Crystal, Space group, Case, Functional, Remark, Defect formation energy with E_F halfway between the VBM and CBM [eV]
Rb2Li14Pb3O14, Immm, "Rb vacancy (V_Rb), in the growth regime where the defect forms most readily", r2SCAN with HSE06 band edges, further charges may be stable, 0.80
CuBSeS, Cc, "F incorporated on the S sublattice (F_S), in the growth regime where the defect forms most readily", r2SCAN with HSE06 band edges, further charges may be stable, 2.39
ordered Ga0.5Al0.5Sb, R3m, "Mg incorporated on the Ga sublattice (Mg_Ga), in the growth regime where the defect forms most readily", r2SCAN+rVV10 with HSE06 band edges, -, 0.39
BaPdTe, I41md, "O incorporated on the Te sublattice (O_Te), in the growth regime where the defect forms most readily", r2SCAN+rVV10 with HSE06 band edges, -, 2.90
kesterite-type Cu2ZnGeS4, -, "Fe incorporated on the Zn sublattice (Fe_Zn), in the growth regime where the defect forms most readily", r2SCAN with HSE06 band edges, -, -0.03
ordered Mg0.75Zn0.25Te, P-43m, "Te antisite on the Zn site (Te_Zn), in the growth regime where the defect forms most readily", r2SCAN+rVV10 with HSE06 band edges, -, 1.60
WMoSe2S2, P-6m2, "W vacancy (V_W), in the growth regime where the defect forms most readily", r2SCAN+rVV10 with HSE06 band edges, further charges may be stable, 4.28
K5Na3Mo4O16, P1, "H in an interstitial position (H_i), in the growth regime where the defect forms most readily", r2SCAN with HSE06 band edges, -, 0.62
Sn(PF6)F, P1, "F vacancy, site 1a at 0.54 0.92 0.87, in the growth that favours it most", r2SCAN+rVV10 with HSE06 band edges, further charges may be stable, 0.74
AgMg2InS4, I-42m, "In antisite on the Mg site (In_Mg), in the growth regime where the defect forms most readily", r2SCAN with HSE06 band edges, further charges may be stable, -0.01
15R-ZnS, -, "Al incorporated on the Zn sublattice (Al_Zn), 3a (0, 0, 0.27), allowed μ_i giving the lowest defect ΔH_f", r2SCAN with HSE06 band edges, further charges may be stable, -0.27
Ta2Pd3Se8, Pbam, "interstitial Se, in the growth that favours it most", r2SCAN with HSE06 band edges, -, 1.15
Sc4C3, I-43d, "Dy on Sc's site, in the growth that favours it most", r2SCAN with HSE06 band edges, -, 0.42
AgGeSiP3, Cm, "Si vacancy (V_Si), in the growth regime where the defect forms most readily", r2SCAN with HSE06 band edges, -, 0.53
Ba2Ge2Te5, Pna21, "Sb incorporated on the Te sublattice (Sb_Te), 4a (0.06, 0.68, 0.95), allowed μ_i giving the lowest defect ΔH_f", r2SCAN+rVV10 with HSE06 band edges, -, 0.77
AgCuGa2Se4, I-4, "Mg incorporated on the Cu sublattice (Mg_Cu), in the growth regime where the defect forms most readily", r2SCAN with HSE06 band edges, -, 0.14
ordered Mg0.2Cd0.8S, R3m, "S vacancy (V_S), 3a (0, 0, 0.15), allowed μ_i giving the lowest defect ΔH_f", r2SCAN+rVV10 with HSE06 band edges, -, 1.17
ordered GaSb0.5P0.5, I-42d, "Sb vacancy (V_Sb), in the growth regime where the defect forms most readily", r2SCAN with HSE06 band edges, further charges may be stable, 2.73
HfV2O7, Pa-3, "F incorporated on the O sublattice (F_O), 24d (0.06, 0.7, 0.41), at the defect's most favourable chemical potentials", r2SCAN with HSE06 band edges, further charges may be stable, -0.29
La3Ga5SnO14, P321, "N incorporated on the O sublattice (N_O), 6g position, fractional coordinates 0.08, 0.23, 0.76, growth environment where the defect forms most readily", r2SCAN with HSE06 band edges, "By its imaginary polar vibration the perfect crystal would distort at 0 K, and these numbers are for the undistorted form", 2.55
YMgAlSe4, Imma, "Zr incorporated on the Y sublattice (Zr_Y), in the growth regime where the defect forms most readily", r2SCAN+rVV10 with HSE06 band edges, -, -0.64
ordered Cs0.4Rb0.6Br, C2/m, "Ba incorporated on the Rb sublattice (Ba_Rb), 2a (0, 0, 0), allowed μ_i giving the lowest defect ΔH_f", r2SCAN+rVV10 with HSE06 band edges, -, -1.93
Cd4Te3Se, P-43m, "interstitial H, in the growth that favours it most", r2SCAN+rVV10 with HSE06 band edges, -, 1.52
Ba3SnTeS4, Cmcm, "F on S's site, site 8f at 0 0.11 0.55, in the growth that favours it most", r2SCAN+rVV10 with HSE06 band edges, -, 1.08
BaMg(CO3)2, R-3c, "F incorporated on the O sublattice (F_O), in the growth regime where the defect forms most readily", r2SCAN with HSE06 band edges, -, 2.15
CuPt-ordered GaAs0.5P0.5, -, "O incorporated on the P sublattice (O_P), in the growth regime where the defect forms most readily", r2SCAN with HSE06 band edges, further charges may be stable, 2.30
ordered AlAs0.5P0.5, P-4m2, "native P interstitial (P_i), in the growth regime where the defect forms most readily", r2SCAN with HSE06 band edges, -, 3.41
ordered In0.5Al0.5Sb, P-4m2, "Mg incorporated on the In sublattice (Mg_In), in the growth regime where the defect forms most readily", r2SCAN+rVV10 with HSE06 band edges, -, 0.13
ordered Mg0.5Cd0.5Te, Cm, "Mg antisite on the Cd site (Mg_Cd), 2a (0.5, 0, 0.5), allowed μ_i giving the lowest defect ΔH_f", r2SCAN+rVV10 with HSE06 band edges, -, 0.01
ordered Cd0.25Zn0.75Te, P-43m, "Li incorporated on the Zn sublattice (Li_Zn), in the growth regime where the defect forms most readily", r2SCAN+rVV10 with HSE06 band edges, -, -0.09
zincblende AlP, -, "native P interstitial (P_i), in the growth regime where the defect forms most readily", r2SCAN with HSE06 band edges, -, 3.39
ordered Mg0.75Hg0.25S, P-43m, "Hg vacancy (V_Hg), in the growth regime where the defect forms most readily", r2SCAN with HSE06 band edges, further charges may be stable, 2.39